Calculated properties

r2SCAN+rVV10 predicts that Tl2Cu2Zr3Se8 (C2/m) has a volume of the conventional unit cell (Z = 2) of 728.7 Å³.

PBEsol+D3(BJ) predicts that Li2CaCl2Br2 (Cmmm) has a unit cell volume of 304.9 Å³ and a number of atoms in the cell of 14.